DFT results

Sb2AsP (Pm); HSE06; calculated band gap 0.0 eV